DFT results

Calculations on Rb4LiNp3O12 [I4/mmm] with r²SCAN+U yield a largest spin moment within a sphere of 0.92 μB, a mean spin splitting in the top 1 eV of filled states of 0.021 eV, a mean spin splitting in the bottom 1 eV of empty states of 0.015 eV and a best other order less best altermagnet of 0.1 meV per magnetic atom. Calculations on La2Ti2O7 [C2/m] with r2SCAN yield a vibrational free energy (50 K) of 62 meV/atom, a vibrational free energy (100 K) of 60 meV/atom, a vibrational free energy (200 K) of 48 meV/atom, a vibrational free energy (298 K) of 29 meV/atom, a vibrational free energy (600 K) of -68 meV/atom and a vibrational free energy (1000 K) of -252 meV/atom. With r²SCAN+rVV10 and r²SCAN, we obtain for ZrSiTe4 [Cmc21] a strongest infrared line of 259 cm-1, a strongest infrared line's intensity of 330 km/mol, a total infrared intensity of 964 km/mol and a highest polar longitudinal frequency of 351 cm-1. With r²SCAN+rVV10, we obtain for TlSmP2Se6 [P21] an electron mass (at 24° from a) of 0.97 m_e, an electron mass (along b) of 1.4 m_e and an electron mass (at 9° from [101]) of 1.9 m_e. Calculations on HoGa [Cmcm] with r2SCAN yield a mean interband ε2 from 800 to 2500 nm of 23. With r2SCAN, we obtain for Ca3In11 [Immm] a width of hyperbolic range of 0.00 eV and a mean interband ε2 from 800 to 2500 nm of 51. With PET-OMat-S (machine-learned potential), we obtain for Ag2B [P63/mmc] (remark: without LO-TO splitting) a highest zone-center phonon of 427 cm-1. Calculations on Sc6Zn5Ga [Cmmm] with r2SCAN yield a reflectance (450 nm) of 47 %, a reflectance (550 nm) of 50 %, a reflectance (633 nm) of 53 % and a reflectance (650 nm) of 53 %.